{"formula": "spinel cadmium thioaluminate", "sg": "Fd-3m", "xc": "PET-MAD-S 1.6+D3(BJ) (machine-learned potential)", "unit cell volume [Å³]": 1076, "number of atoms in the cell": 56}
{"formula": "Ga5AlP4As2", "sg": "Pmm2", "xc": "N12", "unit cell volume (Z = 1) [Å³]": 247.8}
{"formula": "wurtzite zinc telluride", "sg": "P63mc", "xc": "DFT-LDA", "unit cell volume (Z = 2) [Å³]": 108.0, "volume per atom [Å³]": 26.99}
{"formula": "ilmenite sodium bismuthate", "xc": "r²SCAN+rVV10", "unit cell volume (hexagonal axes) [Å³]": 420.9, "number of formula units Z": 6, "volume per atom [Å³]": 14.03}
{"formula": "KZn4P3", "sg": "R-3m", "xc": "LAK", "unit cell volume (hexagonal axes) [Å³]": 493.4, "number of atoms in the cell": 24}
{"formula": "ZrCu2Cd", "sg": "Fm-3m", "xc": "r2SCAN meta-GGA", "unit cell volume [Å³]": 256.2, "number of atoms in the cell": 16, "volume per atom [Å³]": 16.01}
{"formula": "D022 WNi3", "xc": "vdW-DF2", "unit cell volume [Å³]": 102.2, "number of atoms in the cell": 8}
{"formula": "SnC", "sg": "P63mc", "xc": "GGA-PBEsol", "unit cell volume [Å³]": 126.9, "number of formula units Z": 4, "volume per atom [Å³]": 15.86}